1. Ba₇In₃O₂ (space group Cmmm, orthorhombic): r²SCAN unit cell volume (24 atoms) 804.2 Å³, volume per atom 33.51 Å³
2. CuInO(AsO₄) (space group P-1, triclinic): r2SCAN+rVV10 unit cell volume (Z = 4) 392.6 Å³
3. CsK₂PuO₅ (space group Immm, orthorhombic): r2SCAN+U unit cell volume (18 atoms) 342.2 Å³, volume per atom 19.01 Å³
4. Sr₂NiRuO₆ (space group P4/mnc, tetragonal): r2SCAN+U unit cell volume (Z = 2) 240.4 Å³
5. Pb₃Sn₃S₂Se₄ (space group P-3m1, trigonal): r²SCAN unit cell volume 329.1 Å³, number of atoms in the cell 12, volume per atom 27.42 Å³
6. Ni2CuIn (space group P4/mmm): MS-B86bl unit cell volume (4 atoms) 51.69 Å³
7. PdRh₃ (space group Pm-3m, cubic): PBEsol unit cell volume 55.21 Å³, number of formula units Z 1, volume per atom 13.80 Å³
8. SrGa6 (space group P4/mmm): r²SCAN unit cell volume (7 atoms) 164.3 Å³
9. 9R-BaMnO₃ (space group R-3m, rhombohedral): PBEsol (remark: not the ground state) unit cell volume (hexagonal axes, Z = 9) 570.0 Å³, volume per atom 12.67 Å³
10. MgZnSe₂ (space group P6₃mc, hexagonal): PBE unit cell volume 202.0 Å³, number of formula units Z 2
11. Si₂CGe (space group P3m1, trigonal): LDA unit cell volume 58.49 Å³, number of formula units Z 1
12. BeCu₂GeTe₄ (space group I-42m, tetragonal): HSE06 unit cell volume 412.0 Å³, number of atoms in the cell 16